Computed values

compound & space group & theory & result \\
\hline
ordered PbS0.5Se0.5 & R-3m & SevenNet-l3i5 (machine-learned potential) & unit cell volume (hexagonal axes) 343.0 Å³; number of atoms in the cell 12 \\
SrGeO3 & Pm-3m & BEEF-vdW & volume of the unit cell 57.81 Å³; number of formula units Z 1 \\
ScO(OH) & R3m & r²SCAN+rVV10 & cell volume (hexagonal axes) 124.8 Å³; number of formula units Z 3 \\
ScPd4Sb & C2/m & r2SCAN & volume of the unit cell 198.5 Å³; number of formula units Z 2; volume per atom 16.54 Å³ \\
CuC2NH2Br & P-1 & HSE06+D3(BJ) & unit cell volume (Z = 2) 186.9 Å³; volume per atom 13.35 Å³ \\
KLi2Ag3O6 & C2/m & r2SCAN & unit-cell volume 638.7 Å³; number of formula units Z 4; volume per atom 13.31 Å³ \\
CdHg2Zn2Se5 & I-4m2 & r²SCAN+SOC & conventional cell volume 527.9 Å³; number of formula units Z 2 \\
SnSiO4 & Cmcm & r2SCAN & unit-cell volume 282.0 Å³; number of formula units Z 4 \\